alpha-gadolinium sesquisulfide (Gd2S3) / a learned potential, harmonic, on a structure that the potential relaxed and DFT didn't / ratio of the lowest phonon gap's upper edge to its lower (1 if there is no gap) by a learned potential 1.06 / zero-point energy by a learned potential 35.7 meV per atom / vibrational entropy at 298 K by a learned potential 154.0 J/(mol K)